TbNi3CuZn (R3m)
functional: DFT (PBEsol)
remark: 4f moments left out
net magnetic moment: 0.00 μB/atom

Ba1 O3 Po1 (No. 127)
functional: HSE06 hybrid DFT
net magnetic moment: 0.00 μB/atom

ZrRh (Cmcm)
functional: r2SCAN meta-GGA
net magnetic moment: 0.00 μB/atom

CsAsTeO6 (P4122)
functional: r2SCAN meta-GGA
net magnetic moment: 0.00 μB/atom

Ag1 F4 Li2 (No. 139)
functional: r2SCAN meta-GGA
net magnetic moment: 0.00 μB/atom

Cr1 I1 Se1 (No. 131)
functional: r2SCAN meta-GGA
net magnetic moment: 1.00 μB/atom

Al2 Fe1 Hf6 (No. 189)
functional: r2SCAN meta-GGA
net magnetic moment: 0.00 μB/atom

As1 Ba3 La9 Se15 (No. 146)
functional: r²SCAN+rVV10
net magnetic moment: 0.00 μB/atom

Cs2 Cu1 Ni1 O4 (No. 84)
functional: r²SCAN+U
net magnetic moment: 0.38 μB/atom

Fe2 H3 Mn1 O10 Sn2 (No. 31)
functional: r²SCAN+U
net magnetic moment: 0.00 μB/atom

Ba1 Cu4 O4 Sr1 (No. 119)
functional: r2SCAN meta-GGA
net magnetic moment: 0.00 μB/atom

Na5 Pb1 Sb1 (No. 160)
functional: r2SCAN meta-GGA
net magnetic moment: 0.00 μB/atom

Li1 Nd1 O1 S1 (No. 129)
functional: DFT (PBE)
remark: 4f moments left out
net magnetic moment: 0.00 μB/atom

In5 Nd1 Rh1 (No. 123)
functional: r2SCAN meta-GGA
remark: 4f moments left out
net magnetic moment: 0.00 μB/atom

Th3CN2 (P-3m1)
functional: DFT (PBE)
net magnetic moment: 0.00 μB/atom

Na2BeSnS4 (I-4)
functional: r²SCAN+rVV10
net magnetic moment: 0.00 μB/atom

ordered Cs0.25Li0.75Cl (No. 190)
functional: r2SCAN meta-GGA
net magnetic moment: 0.00 μB/atom

Hg2V3F12 (C2/m)
functional: r²SCAN+U
remark: the magnetic order is undecided
net magnetic moment: 0.29 μB/atom

L21 ScNi2Ga
functional: r2SCAN meta-GGA
net magnetic moment: 0.00 μB/atom

MgZnWN3 (Cc)
functional: r2SCAN meta-GGA
remark: the magnetic order is undecided
net magnetic moment: 0.07 μB/atom

B2 F7 Rb1 (No. 5)
functional: r²SCAN0
net magnetic moment: 0.00 μB/atom

In1 O6 Sb1 Sn1 (No. 149)
functional: r2SCAN meta-GGA
net magnetic moment: 0.00 μB/atom

potassium tetrachlorogallate (No. 82)
functional: r²SCAN+rVV10
net magnetic moment: 0.00 μB/atom

Cu5 S7 Sn2 (No. 5)
functional: DFT (PBE)
net magnetic moment: 0.00 μB/atom